Calculated properties

Within r²SCAN with HSE06 band edges, a H interstitial (H(i)) in tetragonal AgCdCuS4Si in I-4, No. 82 is found to have a (+/−) defect level above the top of the valence band of 1.43 eV and a (+/−) defect level below the bottom of the conduction band of 0.69 eV.
Within r²SCAN+U, orthorhombic strontium yttrium manganese oxide Sr2YMnO5 in Cmc2_1, No. 36 is found to have a net spin moment of 0.00 μB per atom.
Within r²SCAN+rVV10, NiPtTe3 in R-3m is found to have a mean atoms-in-molecules (AIM) charge on Ni of 0.02 e, a mean atoms-in-molecules (AIM) charge on Pt of -0.45 e and a mean atoms-in-molecules (AIM) charge on Te of 0.14 e.
Within r²SCAN+rVV10, CuAu-ordered CuAlSe2 in P-4m2 is found to have a slope of ω(P) for the highest-energy phonon of 1.9 cm-1/GPa, a mode gamma of the highest-energy phonon of 0.12, a lowest mode Grüneisen constant from 50 cm-1 upwards of 0.12 and a bulk modulus of 23 GPa. Measurements on CuAlSe2 (chalcopyrite, I-42d) find a bulk modulus of 84 GPa.
Within r2SCAN, L12 scandium trialuminide is found to have a phonon energy at which the cumulative resistivity at 77 K reaches 50% of its total of 26 meV.
Within r²SCAN with HSE06 band edges, a Si-on-vanadium substitution (Si(V)) in rhombohedral barium orthovanadate in R-3m, No. 166 is found to have a donor ionization energy (+/0) of 4.97 eV, an acceptor ionization energy (0/−) of 1.45 eV and a (0/−) defect level below the bottom of the conduction band of 3.94 eV.
Within r²SCAN+rVV10, Ti5Si4 (001) grown on RbH (100) is found to have a closest atomic contact across the interface of 1.90 Å and an interface dipole potential step ΔV of 2.62 eV.
Within r2SCAN, orthorhombic iron ruthenium silicide Fe2RuSi in Pmmm, No. 47 is found to have a 3d-projected local density of states at the Fermi level per eV per iron atom of 0.47, a 4d-projected local density of states at the Fermi level per eV per ruthenium atom of 0.45 and a 3p-projected local density of states at the Fermi level per eV per silicon atom of 0.15.
tetragonal intermetallic FeIr2Al4 in P4_2/mmc, No. 131 was studied in HSE06, where its calculated energy gap equals 0.00 eV.
rhombohedral intermetallic Y3Rh4Zn in R-3m, No. 166 was studied in r2SCAN, where its density of states at the Fermi level equals 0.32 per eV per atom.
A Ni-on-vanadium substitution (Ni(V)) in triclinic barium vanadium oxide BaV8O21 in P-1, No. 2 (2i site at (0.46, 0.18, 0.08)) was studied in r²SCAN with HSE06 band edges (remark: further charges may be stable), where its no-phonon line energy for electron trapping by the defect in charge state +2 equals 1.27 eV, its dFC (electron capture, initial charge state +2) equals 1.21 eV, its average phonon energy ⟨ħω⟩ for electron trapping at a defect of charge +2 equals 53 meV and its classical NMP barrier (e⁻ capture, initial charge state +2) equals 0.00 eV.
Within rVV10, tetragonal carbon bisulfide in P4_2/mnm, No. 136 (+1.5% isotropic strain within the (001) plane) is found to have a strain energy per atom of 0.161 meV per atom and an average in-plane stress (tensile positive) of 0.105 GPa.
Within r2SCAN, cubic intermetallic TaW in Fd-3m, No. 227 (wavelength: 633, thickness: 10) is found to have an intermediate-to-maximum principal plasma frequency ratio of 1, a R(633 nm) of 56 %, a plasmonic FOM (−Re ε/Im ε) at 633 nm of 0.03, a L* of 79, a CIELAB a* of 0.00 and a yellowness (b*) of 2.
Within PBEsol+SOC, Pd2AgSn in P4/mmm (remark: doubtful: it includes the strain energy of another functional's geometry) is found to have a formation energy of -0.38 eV/atom.
Within r²SCAN with spin–orbit coupling, AgAlTe2 in I-42d is found to have a number density of carriers of each sign without doping at 900 K of 1.1e+15 cm⁻³.
Within r2SCAN, tetragonal hafnium vanadium copper germanide HfVCu2Ge4 in P4mm, No. 99 is found to have an abs(CQ) for V of 3.09 MHz, a highest V NQR frequency of 0.661 MHz, an EFG tensor eigenvalue Vzz for Cu of 1.75 ×10²¹ V/m², a (Vxx − Vyy)/Vzz at the Cu site of 0.11, an abs(CQ) for Cu of 9.31 MHz and a highest Cu NQR frequency of 4.66 MHz.